Calculated properties

We ran WC on Cs2 S1 in Fm-3m and found that its ΔH_f is -1.3 eV atom⁻¹. Experimentally, Cs2 S1 (Pnma) has a formation enthalpy of -339.5 kJ/mol (298 K). We ran r²SCAN+rVV10 on Bi1 La4 S2 Sb1 in P2/m and found that its ΔH_f is -1.9 eV atom⁻¹. When K2 Mo1 O3 S1 in C2/m is calculated with DFT-r2SCAN, the ΔH_f is -2.0 eV atom⁻¹. When Al1 Co2 Mg2 in Immm is calculated with DFT-r2SCAN, the ΔH_f is 0.0 eV atom⁻¹.